Calculated properties

According to PET-OMAD-S (machine-learned potential), TaNb2W3 in P4/mmm has a cell volume V of 99.16 Å³, a number of formula units Z of 1 and a volume per atom of 16.53 Å³.
According to DFT-PBEsol, trigonal Zn$_3$CuCdMgO$_6$ in P3, trigonal has a unit cell volume (Z = 1) of 148.4 Å³ and a volume per atom of 12.37 Å³.
At the DFT-r2SCAN level, BaCaS2 in P63/mmc shows a volume of the unit cell of 220.6 Å³ and a number of formula units Z of 2.
According to DFT (LDA), rhombohedral GeSb$_2$Te$_4$ (GST124) in R3m, rhombohedral has a unit cell volume (hexagonal axes, 21 atoms) of 626.1 Å³ and a volume per atom of 29.82 Å³.
According to EAM (force field), triclinic PtCo in P$\bar{1}$, triclinic has a volume of the unit cell (Z = 2) of 51.49 Å³.
According to rev-vdW-DF2, hcp hafnium has a cell volume V (2 atoms) of 44.83 Å³.
According to DFT-r2SCAN, Sc2(HPO3)3 in P63/m has a unit-cell volume of 468.2 Å³ and a number of formula units Z of 2.
According to r2SCANh, Ba3SrV2W2O12 in R-3 has a unit cell volume (hexagonal axes) of 1618 Å³ and a number of formula units Z of 6.
According to PET-OMat-S (machine-learned potential), monoclinic CoZr$_2$Ge in P2$_1$/m, monoclinic has a unit cell volume (Z = 2) of 143.4 Å³.
According to rev-vdW-DF2, rhombohedral Pt (platinum) in R$\bar{3}$m, rhombohedral has a unit cell volume (hexagonal axes, 9 atoms) of 140.1 Å³.
According to DFT-PBEsol, tetragonal SrAgAs in P4$_2$/mmc, tetragonal has a cell volume V (Z = 2) of 185.2 Å³.
According to DFT-r2SCAN, cubic Mg$_3$Ba in Fm$\bar{3}$m, cubic has a cell volume of 488.1 Å³ and a number of atoms in the cell of 16.
According to PET-OMAD-S+D3(BJ) (machine-learned potential), BiInS3 in Cmc21 has a conventional cell volume (Z = 4) of 501.1 Å³.
According to r2SCAN+U, orthorhombic LiCrO$_2$ (lithium chromium oxide) in Cmc2$_1$, orthorhombic has a volume of the unit cell (Z = 8) of 285.8 Å³.
According to PBE+D3(BJ), trigonal ZrWS$_4$ in P$\bar{3}$m1, trigonal has a unit cell volume of 232.5 Å³ and a number of atoms in the cell of 12.
At the DFT-r2SCAN level, Ti5Ta7C8 in R3m shows a volume of the conventional unit cell (hexagonal axes, 60 atoms) of 738.6 Å³ and a volume per atom of 12.31 Å³.
According to DFT-r2SCAN, trigonal Cs$_2$SnF$_6$ (cesium hexafluorostannate) in P$\bar{3}$m1, trigonal has a cell volume (Z = 1) of 173.3 Å³.
At the DFT-r2SCAN level, hexagonal Ta$_4$AuC$_2$Bi in P$\bar{6}$m2, hexagonal shows a cell volume V of 125.6 Å³ and a number of formula units Z of 1.
At the r2SCAN+rVV10 level, monoclinic Ba$_2$N$_2$Te in C2/m, monoclinic shows a unit cell volume (Z = 2) of 275.9 Å³.
According to BEEF-vdW, tetragonal CrMo$_8$ in I4/mmm, tetragonal has a unit cell volume (Z = 2) of 278.2 Å³.
At the DFT-HSE06 level, antiperovskite Mg$_3$NSb shows a unit cell volume of 81.55 Å³ and a number of formula units Z of 1.
At the DFT-r2SCAN level, tetragonal W$_2$YSi$_2$C in P4/mmm, tetragonal shows a volume of the unit cell (6 atoms) of 93.55 Å³.
At the DFT-r2SCAN level, orthorhombic Na$_2$S (sodium sulphide) in Pnma, orthorhombic shows a volume of the unit cell (Z = 4) of 252.7 Å³.
At the DFT-PBEsol level, tetragonal InMn$_2$CuS$_4$ in I$\bar{4}$2m, tetragonal shows a unit-cell volume of 319.9 Å³ and a number of formula units Z of 2.